Rb3NaPb2F9 in P-3m1 was studied in r2SCAN meta-GGA, where its electronic DOS at the Fermi energy equals 0.23 per eV per atom.